First-principles data

crystal  symmetry  functional  result
Cs2PaI2Cl4  I4/mmm  r2SCAN+rVV10  unit cell volume 681.8 Å³; number of atoms in the cell 18
Co2Rh4ZnGa  R-3m  r2SCAN meta-GGA  cell volume V (hexagonal axes) 313.7 Å³; number of formula units Z 3
SrFe12O19  P63/mmc  r2SCAN+D4  cell volume (Z = 2) 679.0 Å³
ilmenite-type MnGeO3  R-3, No. 148  r2SCAN meta-GGA  volume of the unit cell (hexagonal axes) 313.2 Å³; number of atoms in the cell 30
ScAl5N6  P31m, No. 157  DFT (PBE)  volume of the unit cell (12 atoms) 134.5 Å³; volume per atom 11.21 Å³
ordered In0.5Ga0.5P  P3m1, No. 156  MACE-MPA-0+D3(BJ) (machine-learned potential)  conventional cell volume 185.0 Å³; number of atoms in the cell 8
In2Al2Sb3As  R3m, No. 160  MS0  unit-cell volume (hexagonal axes) 733.8 Å³; number of atoms in the cell 24
InGaAl3As5  R3m  r2SCAN+rVV10  unit-cell volume (hexagonal axes) 711.2 Å³; number of formula units Z 3
MgPbAsP  I212121, No. 24  r2SCAN meta-GGA  cell volume (Z = 4) 444.6 Å³; volume per atom 27.79 Å³
LuYSb2  R-3m, No. 166  r2SCAN meta-GGA  unit-cell volume (hexagonal axes) 347.6 Å³; number of atoms in the cell 12
wurtzite TlP  -  HSE06 hybrid DFT  unit cell volume 109.3 Å³; number of formula units Z 2; volume per atom 27.33 Å³
CaZnO2  P3121, No. 152  HSE06 hybrid DFT  volume of the conventional unit cell 166.3 Å³; number of atoms in the cell 12
AlGeTe  R-3m  vdW-DF3-opt2  unit cell volume (hexagonal axes, 36 atoms) 1021 Å³
RuCoNiAl3  P3m1, No. 156  DFT (PBEsol)  cell volume 72.46 Å³; number of formula units Z 1
In2ScAgPd2  I4mm, No. 107  r2SCAN meta-GGA  conventional cell volume 441.3 Å³; number of formula units Z 4
Ag4Zn3  I4/mmm, No. 139  r2SCAN meta-GGA  unit cell volume 221.9 Å³; number of atoms in the cell 14
Cd2GeO4  C2/m, No. 12  r2SCAN meta-GGA  unit cell volume (14 atoms) 163.2 Å³
Ge2SiC  R3m, No. 160  GFN1-xTB (tight binding)  conventional cell volume (hexagonal axes) 204.7 Å³; number of atoms in the cell 12
BP  P63/mmc, No. 194  DFT (PBE)  cell volume (Z = 2) 41.27 Å³
Li2CoTiO4  C2  r2SCAN meta-GGA  conventional cell volume (16 atoms) 140.5 Å³; volume per atom 8.780 Å³
AlC3NS2Cl5  P-1  r2SCAN+rVV10  volume of the unit cell 518.2 Å³; number of atoms in the cell 24
LiMg  R-3m, No. 166  vdW-DF-cx  cell volume V (hexagonal axes) 127.8 Å³; number of atoms in the cell 6; volume per atom 21.30 Å³
NiRh5Zn4  P4/mmm, No. 123  r2SCAN meta-GGA  unit-cell volume (10 atoms) 131.6 Å³
KLaO2  R-3m  r2SCAN meta-GGA  cell volume (hexagonal axes) 223.2 Å³; number of formula units Z 3